{"formula": "trigonal Rb3Np(PO4)2", "sg": "P-3m1, No. 164", "xc": "r²SCAN+U", "energy above the convex hull [meV atom⁻¹]": 3, "mass per unit volume [g cm⁻³]": 4.72}
{"formula": "triclinic MgSe2O7", "sg": "P-1, No. 2", "case": "at 300 K", "xc": "r²SCAN", "frequency below which phonons contribute 50% of κ_L in 100 nm grains [cm-1]": 54}
{"formula": "monoclinic Ti2V2O9", "sg": "C2/c, No. 15", "xc": "r²SCAN+U", "ΔH_f [eV per atom]": -2.7}
{"formula": "tetragonal Hf3MoRu2(110) surface", "sg": "P4/mmm, No. 123", "case": "9.1 Å film", "xc": "HSE06", "vacuum work function [eV]": 4.4}
{"formula": "cubic zinc gallate (111)/4H silicon carbide (10-10) stack", "xc": "r²SCAN+rVV10", "W_sep [J/m2]": 3.29, "shortest nearest-neighbour distance across the interface [Å]": 1.71, "interfacial dipole [eV]": -3.51}
{"formula": "monoclinic KSmP2S7", "sg": "P2_1/c, No. 14", "xc": "r²SCAN", "remark": "4f levels left out", "rate of change of the band gap with pressure [meV/GPa]": -0.3, "theoretical ∂E_g/∂(ln V) [eV]": 0.01, "theoretical volume deformation potential of the minimum direct band gap [eV]": 0.23, "K [GPa]": 22.1}
{"formula": "monoclinic Ca3Y2NpN6", "sg": "C2/m, No. 12", "xc": "r²SCAN", "NN Np–N separation [Å]": 2.19, "NN Y–N separation [Å]": 2.41, "NN Ca–N separation [Å]": 2.49}
{"formula": "HfPd9Si2", "sg": "P4/mmm", "xc": "SCAN", "average DOS within approximately ±0.4 eV of the Fermi level [states/eV per atom]": 0.355}